Compound & Symmetry & System & Functional & Remark & Result \\
\hline
β-lanthanum scandium borate & - & positive charge carriers (holes) & r2SCAN + SOC & - & S at carrier concentration 1e+18 cm⁻³ and T = 600 K 667 μV K⁻¹; S at carrier concentration 1e+19 cm⁻³ and T = 600 K 469 μV K⁻¹; S at carrier concentration 1e+20 cm⁻³ and T = 600 K 275 μV K⁻¹; S at carrier concentration 1e+21 cm⁻³ and T = 600 K 106 μV K⁻¹ \\
rock-salt lead telluride & - & conduction-band electrons & HSE06 + SOC & - & S at carrier concentration 1e+18 cm⁻³ and T = 600 K -124 μV K⁻¹; S at carrier concentration 1e+19 cm⁻³ and T = 600 K -177 μV K⁻¹; S at carrier concentration 1e+20 cm⁻³ and T = 600 K -81 μV K⁻¹ \\
2H-PbI2 & P-3m1 & electrons & HSE06 + SOC & - & S at carrier concentration 1e+18 cm⁻³ and T = 600 K -507 μV K⁻¹; S at carrier concentration 1e+19 cm⁻³ and T = 600 K -312 μV K⁻¹; S at carrier concentration 1e+20 cm⁻³ and T = 600 K -144 μV K⁻¹; S at carrier concentration 1e+21 cm⁻³ and T = 600 K -38 μV K⁻¹ \\
zinc-blende Ge0.5Si0.5 & - & conduction-band electrons & r2SCAN + SOC & The undoped crystal's own electrons and holes change the coefficient by 10 μV/K or more up to 10¹⁹ per cm³ at 900 K, and the second set's often at heavier doping and lower temperature too. Those values hang on the gap, and on giving electrons and holes the same relaxation time. r2SCAN usually makes a gap too narrow. HSE06 gives these bands a gap of 1.04 eV & S at carrier concentration 1e+18 cm⁻³ and T = 600 K -598 μV K⁻¹; S at carrier concentration 1e+19 cm⁻³ and T = 600 K -405 μV K⁻¹; S at carrier concentration 1e+20 cm⁻³ and T = 600 K -214 μV K⁻¹; S at carrier concentration 1e+21 cm⁻³ and T = 600 K -78 μV K⁻¹ \\
NaTbO2 & I4_1/amd, no. 141 & conduction-band electrons & r2SCAN + SOC & - & S at carrier concentration 1e+18 cm⁻³ and T = 600 K -532 μV K⁻¹; S at carrier concentration 1e+19 cm⁻³ and T = 600 K -339 μV K⁻¹; S at carrier concentration 1e+20 cm⁻³ and T = 600 K -171 μV K⁻¹; S at carrier concentration 1e+21 cm⁻³ and T = 600 K -55 μV K⁻¹ \\
CaLa2PdO6 & P21/c & electrons & r2SCAN + SOC & - & S at carrier concentration 1e+18 cm⁻³ and T = 600 K -802 μV K⁻¹; S at carrier concentration 1e+19 cm⁻³ and T = 600 K -603 μV K⁻¹; S at carrier concentration 1e+20 cm⁻³ and T = 600 K -406 μV K⁻¹; S at carrier concentration 1e+21 cm⁻³ and T = 600 K -212 μV K⁻¹ \\
CsAgCl2 & P4/nmm, no. 129 & conduction-band electrons & r2SCAN + SOC & - & S at carrier concentration 1e+18 cm⁻³ and T = 600 K -456 μV K⁻¹; S at carrier concentration 1e+19 cm⁻³ and T = 600 K -262 μV K⁻¹; S at carrier concentration 1e+20 cm⁻³ and T = 600 K -99 μV K⁻¹ \\
lanthanum dioxymonocyanamide (La2O2(CN2)) & P-3m1, no. 164 & conduction-band electrons & HSE06 + SOC & - & S at carrier concentration 1e+18 cm⁻³ and T = 600 K -717 μV K⁻¹; S at carrier concentration 1e+19 cm⁻³ and T = 600 K -519 μV K⁻¹; S at carrier concentration 1e+20 cm⁻³ and T = 600 K -322 μV K⁻¹; S at carrier concentration 1e+21 cm⁻³ and T = 600 K -136 μV K⁻¹ \\
AgCuTiTe3 & C2/m, no. 12 & positive charge carriers (holes) & r2SCAN + SOC & The undoped crystal's own electrons and holes change the coefficient by 10 μV/K or more up to 10¹⁹ per cm³ at 300 K, up to 10²⁰ at 600 K and up to 10²⁰ at 900 K, and the second set's often at heavier doping and lower temperature too. Those values hang on the gap, and on giving electrons and holes the same relaxation time. r2SCAN usually makes a gap too narrow. HSE06 gives these bands a gap of 0.46 eV & S at carrier concentration 1e+18 cm⁻³ and T = 600 K 42 μV K⁻¹; S at carrier concentration 1e+19 cm⁻³ and T = 600 K 57 μV K⁻¹; S at carrier concentration 1e+20 cm⁻³ and T = 600 K 140 μV K⁻¹; S at carrier concentration 1e+21 cm⁻³ and T = 600 K 82 μV K⁻¹ \\
CaTi2SnO6 & Amm2, no. 38 & conduction-band electrons & r2SCAN + SOC & - & S at carrier concentration 1e+18 cm⁻³ and T = 600 K -689 μV K⁻¹; S at carrier concentration 1e+19 cm⁻³ and T = 600 K -491 μV K⁻¹; S at carrier concentration 1e+20 cm⁻³ and T = 600 K -293 μV K⁻¹; S at carrier concentration 1e+21 cm⁻³ and T = 600 K -103 μV K⁻¹ \\
HfTi3O8 & P-1 & holes & HSE06 + SOC & - & S at carrier concentration 1e+18 cm⁻³ and T = 600 K 752 μV K⁻¹; S at carrier concentration 1e+19 cm⁻³ and T = 600 K 554 μV K⁻¹; S at carrier concentration 1e+20 cm⁻³ and T = 600 K 358 μV K⁻¹; S at carrier concentration 1e+21 cm⁻³ and T = 600 K 172 μV K⁻¹ \\
CaAlO(BO3) & Ccc2, no. 37 & conduction-band electrons & HSE06 + SOC & - & S at carrier concentration 1e+18 cm⁻³ and T = 600 K -500 μV K⁻¹; S at carrier concentration 1e+19 cm⁻³ and T = 600 K -304 μV K⁻¹; S at carrier concentration 1e+20 cm⁻³ and T = 600 K -129 μV K⁻¹ \\
KC6O3NH2Cl2 & P-1, no. 2 & conduction-band electrons & r2SCAN + SOC & The undoped crystal's own electrons and holes change the coefficient by 10 μV/K or more up to 10¹⁸ per cm³ at 900 K, and the second set's often at heavier doping and lower temperature too. Those values hang on the gap, and on giving electrons and holes the same relaxation time. r2SCAN usually makes a gap too narrow. HSE06 gives these bands a gap of 2.19 eV; The electrons are so heavy that they may hop rather than move in bands, which the calculation assumes & S at carrier concentration 1e+18 cm⁻³ and T = 600 K -754 μV K⁻¹; S at carrier concentration 1e+19 cm⁻³ and T = 600 K -556 μV K⁻¹; S at carrier concentration 1e+20 cm⁻³ and T = 600 K -357 μV K⁻¹; S at carrier concentration 1e+21 cm⁻³ and T = 600 K -157 μV K⁻¹ \\
kappa-gallium oxide & Pna2_1, no. 33 & conduction-band electrons & HSE06 + SOC & - & S at carrier concentration 1e+18 cm⁻³ and T = 600 K -414 μV K⁻¹; S at carrier concentration 1e+19 cm⁻³ and T = 600 K -223 μV K⁻¹; S at carrier concentration 1e+20 cm⁻³ and T = 600 K -75 μV K⁻¹ \\
AgBS2 & R3c, no. 161 & positive charge carriers (holes) & r2SCAN + SOC & - & S at carrier concentration 1e+18 cm⁻³ and T = 600 K 688 μV K⁻¹; S at carrier concentration 1e+19 cm⁻³ and T = 600 K 490 μV K⁻¹; S at carrier concentration 1e+20 cm⁻³ and T = 600 K 292 μV K⁻¹; S at carrier concentration 1e+21 cm⁻³ and T = 600 K 104 μV K⁻¹ \\
barium calcium carbonate (BaCa(CO3)2) & P2_1/m, no. 11 & conduction-band electrons & r2SCAN + SOC & - & S at carrier concentration 1e+18 cm⁻³ and T = 600 K -700 μV K⁻¹; S at carrier concentration 1e+19 cm⁻³ and T = 600 K -502 μV K⁻¹; S at carrier concentration 1e+20 cm⁻³ and T = 600 K -307 μV K⁻¹; S at carrier concentration 1e+21 cm⁻³ and T = 600 K -129 μV K⁻¹ \\